First-principles data

At the Boltzmann equation in r²SCAN+rVV10 level, orthorhombic HfRaTe₃ (Pnma) (temperature: 300) shows a r²SCAN+rVV10 κl,avg at T = 300 K of 1.09 W m⁻¹ K⁻¹, a smallest eigenvalue of the κL tensor at 300 K (r2SCAN-BTE) of 0.92 W m⁻¹ K⁻¹, a lattice thermal conductivity anisotropy ratio κ_max/κ_min at 300 K (BTE, r2SCAN) of 1.34, a mean fractional phonon linewidth at T = 300 K from r²SCAN Boltzmann transport calculations of 3.71 % and an off-diagonal fraction κOD/κL at 300 K (BTE, r2SCAN) of 21.71 %.

At the Boltzmann equation in r²SCAN+rVV10 level, monoclinic Be₉Si₃N₁₀ (Pm) (temperature: 300) shows a r²SCAN+rVV10 κl,avg at T = 300 K of 19.0 W m⁻¹ K⁻¹, a smallest eigenvalue of the κL tensor at 300 K (r2SCAN-BTE) of 14.75 W m⁻¹ K⁻¹, a lattice thermal conductivity anisotropy ratio κ_max/κ_min at 300 K (BTE, r2SCAN) of 1.70, a mean fractional phonon linewidth at T = 300 K from r²SCAN Boltzmann transport calculations of 1.30 % and an off-diagonal fraction κOD/κL at 300 K (BTE, r2SCAN) of 4.33 %.

At the Boltzmann equation in r²SCAN+rVV10 level, orthorhombic GdSbTe₃ (Pnma) (temperature: 300) (remark: without scattering by spins) shows a r²SCAN+rVV10 κl,avg at T = 300 K of 1.13 W m⁻¹ K⁻¹, a smallest eigenvalue of the κL tensor at 300 K (r2SCAN-BTE) of 0.68 W m⁻¹ K⁻¹ and a lattice thermal conductivity anisotropy ratio κ_max/κ_min at 300 K (BTE, r2SCAN) of 2.57.